Computed values

Compound & Space group & Method & Result \\
\hline
CsGeVI6 & C2 & r2SCAN+U+rVV10 & nearest neighbours (V–I) 2.78 Å; nearest neighbours (Ge–I) 2.95 Å; nearest neighbours (Cs–I) 3.77 Å \\
AgPd6Rh & C2/m & DFT-r2SCAN & nearest neighbours (Pd–Pd) 2.73 Å; nearest neighbours (Rh–Pd) 2.73 Å; nearest neighbours (Pd–Ag) 2.78 Å \\